crystal, symmetry, case, functional, remark, result
O1-nickel dioxide, -, uniaxial [1-100] strain of +1.6%, r²SCAN+D3(BJ), -, min. optical phonon freq. at Γ (imag. as negative) 523.4 cm^-1
ScInN2, R3m, -0.5% biaxial strain in the (0001) plane, DFT-r2SCAN, -, "min. optical phonon freq. at Γ (imag. as negative) 106.8 cm^-1; isotropic average of the lattice thermal conductivity tensor at 300 K 67.05 W/(m·K); phonon thermal conductivity κph in the plane normal to c at 300 K 79.61 W/(m·K); c-axis component of the lattice thermal conductivity tensor at 300 K 41.94 W/(m·K); κl,avg (300 K, no isotope scattering) 67.41 W/(m·K)"
ZnCaO2, "Cmcm, no. 63", -, DFT-PBEsol, -, min. optical phonon freq. at Γ (imag. as negative) -55.13 cm^-1; one-third of the trace of the high-frequency dielectric tensor 4.339; directionally averaged long-wavelength refractive index 2.083
Zn6Au2CuNb3, "Cmmm, no. 65", uniaxial [010] strain of -2.4%, DFT-PBEsol, -, min. optical phonon freq. at Γ (imag. as negative) 46.26 cm^-1
SnZnCuBa, "R3m, no. 160", -, DFT-PBEsol, -, min. optical phonon freq. at Γ (imag. as negative) 55.97 cm^-1
diyttrium carbide electride, "R-3m, no. 166", -, PET-OMat-S (machine-learned potential), -, min. optical phonon freq. at Γ (imag. as negative) 130.0 cm^-1
BiCu2LiS4, "I-42m, no. 121", under biaxial strain of +0.75% in the (001) plane, DFT-r2SCAN, -, min. optical phonon freq. at Γ (imag. as negative) 71.19 cm^-1
1T-PtS2, P-3m1, +3.38% shear strain between [1-100] and [0001], r²SCAN+D3(BJ), -, min. optical phonon freq. at Γ (imag. as negative) 304.9 cm^-1
gallium, "Cmcm, no. 63", -, PET-OMat-S (machine-learned potential), doubtful: it relaxed to a cell whose proportions differ from the given one's by over 8%, min. optical phonon freq. at Γ (imag. as negative) 48.75 cm^-1
WV4C4, "I4/m, no. 87", -, DFT-PBEsol, -, min. optical phonon freq. at Γ (imag. as negative) 125.5 cm^-1
PtNb, "Amm2, no. 38", -, DFT-r2SCAN, -, min. optical phonon freq. at Γ (imag. as negative) 76.76 cm^-1
ordered HgS0.25Se0.5Te0.25, "C2/m, no. 12", -, DFT-r2SCAN, -, min. optical phonon freq. at Γ (imag. as negative) -83.56 cm^-1
Mn2Sr2OTe2F2, "I4/mmm, no. 139", uniaxial [110] strain of -1.5%, DFT-r2SCAN, -, min. optical phonon freq. at Γ (imag. as negative) 69.26 cm^-1
Mg2Pb3S3Se2, R-3m, -1% biaxial strain in the (10-10) plane, DFT-r2SCAN, -, min. optical phonon freq. at Γ (imag. as negative) 34.53 cm^-1
Al2AsSb, P4/nmm, -, PET-OMat-S (machine-learned potential), -, min. optical phonon freq. at Γ (imag. as negative) 40.79 cm^-1
GaBPSb, "I212121, no. 24", -, DFT-r2SCAN, -, min. optical phonon freq. at Γ (imag. as negative) 100.1 cm^-1
Ir2ZrSc, "Fm-3m, no. 225", -, DFT-PBEsol, -, min. optical phonon freq. at Γ (imag. as negative) 91.99 cm^-1
ZnPt2Y, "I4/mmm, no. 139", -, DFT-PBEsol, -, min. optical phonon freq. at Γ (imag. as negative) 87.44 cm^-1; phonon-limited basal-plane resistivity at 300 K 23.28 μΩ·cm; phonon resistivity ρph parallel to c at T = 300 K 7.005 μΩ·cm; electron-phonon coupling strength λ 0.297; conduction-electron mean free path at 300 K 11.65 nm
In2Al2AsSb3, R3m, -, DFT-PBEsol, -, "min. optical phonon freq. at Γ (imag. as negative) 30.48 cm^-1; isotropic average of the lattice thermal conductivity tensor at 300 K 11.62 W/(m·K); phonon thermal conductivity κph in the plane normal to c at 300 K 13.43 W/(m·K); c-axis component of the lattice thermal conductivity tensor at 300 K 8.012 W/(m·K); κl,avg (300 K, no isotope scattering) 11.70 W/(m·K)"
CmNi2, Fd-3m, -, DFT-PBEsol, not the ground state, min. optical phonon freq. at Γ (imag. as negative) 106.6 cm^-1
CsCl-type ruthenium aluminide, -, under biaxial strain of +1.5% in the (110) plane, DFT-r2SCAN, -, min. optical phonon freq. at Γ (imag. as negative) 293.6 cm^-1
MnP-type palladium monosilicide, -, "ε = -3.6% along [001], all other strain components zero", DFT-PBEsol, -, min. optical phonon freq. at Γ (imag. as negative) 100.5 cm^-1
AlNiMoNb, "F-43m, no. 216", -, DFT-PBEsol, -, min. optical phonon freq. at Γ (imag. as negative) 175.8 cm^-1
AuCuGa2O4, P-6m2, at 4 GPa, DFT-r2SCAN, -, min. optical phonon freq. at Γ (imag. as negative) 47.60 cm^-1